Simulation summary

MnCoPd2 (space group Pmmm) by DFT (PBE) → unit cell volume 56.33 Å³, number of formula units Z 1
Ni2TeSe3 (space group P21) by r2SCAN meta-GGA → unit cell volume 233.0 Å³, number of formula units Z 2
Cd₂Hg₃S₅ (space group R3m) by PET-MAD-S 1.6+D3(BJ) (machine-learned potential) → unit cell volume (hexagonal axes, 30 atoms) 763.0 Å³
Ti₂CSi (space group Pmmn) by DFT (PBE) → unit cell volume (8 atoms) 106.5 Å³